| Compound | Symmetry | Case | observed | Theory | Remark | Result |
|---|---|---|---|---|---|---|
| calcium ferrite-type CaAl2O4 | - | - | CaAl2O4 (orthorhombic): density 2.98 g/cm³ (single crystal) | r2SCAN meta-GGA | - | theoretical density 4.00 g/cc; formation energy with respect to competing phases 32 meV atom⁻¹; cohesive energy per atom 6.24 eV atom⁻¹ |
| Sc5MgZn4 | P4/mmm | - | - | r2SCAN meta-GGA | - | average volume per atom 19.5 Å^3/atom |
| C16H14CdO7 | P-1 | - | - | r2SCAN+rVV10 | - | electric field gradient (EFG) Vzz at cadmium nuclei 10.9 ×10²¹ V/m²; asymmetry parameter of the electric field gradient at Cd 0.71 |
| ZrTe2 | R-3m | - | - | DFT-LDA | without LO-TO splitting | highest Γ-point phonon frequency 219 1/cm |
| In2AlSb3 | I-4m2 | - | - | r2SCAN+rVV10 | - | maximum phonon wavenumber 316 1/cm; frequency of the uppermost LO branch as q → 0 316 1/cm; average phonon frequency ⟨ω⟩ 144 1/cm; Debye temperature from the mean phonon frequency 276 K; largest phonon band gap 70 1/cm; ZPE 26.8 meV atom⁻¹ |
| YBiOS2 | P4/nmm | - | - | r2SCAN+rVV10 | - | ratio of bulk to shear moduli (K/G) 2.26; longitudinal elastic wave velocity (vl) 4.42 km/s; shear sound velocity 2.33 km/s; average sound velocity 2.61 km/s; Debye temperature TD 280 K; theoretical minimum κL 0.66 W/(m·K) |
| VNi6Rh2 | C2/m | - | - | r2SCAN + spin-orbit coupling | - | μ₀M_spin 0.42 T |
| MgYPt2(110) surface | Fm-3m | 4.7 Å film | - | r2SCAN+SOC | - | WF 3.19 eV |
| Ti3VS8 | R-3m | - | - | r2SCAN+rVV10 | - | nearest-neighbour bond length d(V–S) 2.38 angstrom; nearest-neighbour bond length d(Ti–S) 2.41 angstrom |
| KNaMg2Sb2 | P4mm | Mössbauer hyperfine parameters of 121Sb | - | r2SCAN+rVV10 | - | mean IS (vs. InSb) 1.17 mm/s |
| Rb2AgYF6 | P21/c | - | - | r2SCAN + spin-orbit coupling | - | spin splitting ΔEVB 0.00 meV; α (VB spin splitting) 0.00 eV Å; spin splitting of the conduction band 0.00 meV; conduction-band spin-splitting coefficient α 0.00 eV Å |
| C14H10Cu2N6O | Pc | - | - | r2SCAN+rVV10 | - | 3d orbital population per Cu atom (occupied states) 9.6; centre of gravity of the occupied Cu 3d states with respect to the top of the valence band -1.28 eV; 2p orbital population per C atom (occupied states) 2.5; centre of gravity of the occupied C 2p states with respect to the top of the valence band -5.95 eV; 2p orbital population per O atom (occupied states) 4.6; centre of gravity of the occupied O 2p states with respect to the top of the valence band -5.32 eV |
| Ca2Y3S6 | C2/m | - | - | r2SCAN meta-GGA | - | width of the energy range where the principal components of Re ε differ in sign 0.02 eV; absorptive part ε2 of the interband dielectric function averaged from 800 to 2500 nm 0.14 |
| IrSiAs3 | Pc | - | - | r2SCAN meta-GGA | - | G-modulus 83 GPa; Young's modulus of elasticity 205 GPa |
| TiSb2 contact to β-Ga2O3 (100) | - | - | - | r2SCAN meta-GGA | - | interfacial energy per unit area (γ_int) -0.43 J m⁻² |
| Ag4RuO5 | P-1 | - | - | r2SCAN meta-GGA | - | largest site-resolved magnetic moment 1.32 Bohr magnetons; energy gain of the FM state over the most stable alternative spin configuration -65 meV per magnetic atom |